r²SCAN+rVV10 gives the (33-1) surface plane of Cd2MgTe3 [Cc] a surface energy of 0.4 J/m^2.

HSE06 hybrid DFT predicts that InYTe2 [R-3m] has a computed smallest direct band-gap energy Eg,dir of 1.24 eV.

r2SCAN meta-GGA gives Cu3LuS3 [R-3] a valence-band hole effective mass within the ab plane of 0.56 m0 and a hole effective mass along c of 1.4 m0.

r²SCAN with HSE06 band edges gives V_Zn in ZnCu2GeSe2S2 [Pmn2_1] (in the growth that favours it most) a formation energy at the VBM for charge state 0 of 2.02 eV, a formation energy at the VBM for charge state -1 of 2.08 eV and a formation energy at the VBM for charge state -2 of 2.31 eV.

r²SCAN+rVV10 gives Sb2AsSe2 [C2/m] (at 600 K) a median mean free path (MFP) of heat-conducting phonons of 11 nm, a median group speed of heat-conducting phonon modes of 1.7 km s⁻¹ and a median τ of heat-carrying phonons of 6.6 ps.

r²SCAN shifted to the HSE06 gap gives FrReF6 [R-3m] a computed optical absorption onset relative to Eg of 0.10 eV, a direct absorption edge (α = 10 μm⁻¹) of 6.29 eV, a direct contribution to the absorption coefficient at 589 nm of 1.4 per μm and a limiting efficiency of a 0.5-micrometre-thick solar cell based on the direct absorption spectrum of 4.3 %.

HSE06 + SOC gives valence-band holes in IrSbAs [P2_1/c] a highest power factor normalised by the relaxation time at 300 K of 17 ×10¹⁰ W/(m K² s), a highest power factor normalised by the relaxation time at 600 K of 51 ×10¹⁰ W/(m K² s) and a highest power factor normalised by the relaxation time at 900 K of 80 ×10¹⁰ W/(m K² s).

r²SCAN+rVV10 predicts that Sn2SeS3 [Cm] (at 600 K) has a κL along a of 1.9 W/mK, a κL,b of 5.4 W/mK and a lattice thermal conductivity along [001] of 5.5 W/mK.

r²SCAN+rVV10 gives LaPdSb [P63/mmc] an intraband plasma frequency of 1.10 eV, a √⟨v_F²⟩ of 2.50 ×10⁵ m/s, a product of electrical resistivity ρ and carrier mean free path λ of 157 ×10⁻¹⁶ Ω m², a ħω_p,min of 0.61 eV, a largest intraband plasma frequency of 1.28 eV and a resistivity × MFP along the best axis of 120 ×10⁻¹⁶ Ω m².

r2SCAN meta-GGA predicts that the (111) surface plane of Ga4As3N [P-43m] (outermost layer 3 Ga, subsurface As3N and, on the other side, outermost layer Ga, subsurface As3N) has a mean surface excess energy per unit area of 0.90 J/m^2 and a mean direction-averaged surface stress (tensile positive) of 2.4 N/m.

r2SCAN meta-GGA gives Zn4Ag2Ca [I4/mmm] a R(450 nm) of 57 %, a R(550 nm) of 50 %, a R(633 nm) of 57 % and a R(650 nm) of 59 %.

r²SCAN+rVV10 predicts that AgBa2O2Br [R-3m] has a magnitude of e²qQ/h at the Br site of 18.1 MHz and a highest pure quadrupole resonance frequency of bromine of 9.07 MHz.